Within HSE06 hybrid DFT, the (01-15) rhombohedral CoLa₂Ba₂Te₂O₁₂ surface in R-3, rhombohedral (LaO₂-terminated, with Ba beneath, from the bulk band edges) is found to have a surface ionization energy of 5.42 eV.

Within r2SCAN+rVV10, the (100) orthorhombic Bi₂MgBa₂ surface in Cmc2₁, orthorhombic (Bi2MgBa2-terminated, with Bi2MgBa2 beneath, from the bulk band edges) is found to have a surface ionization energy of 3.69 eV.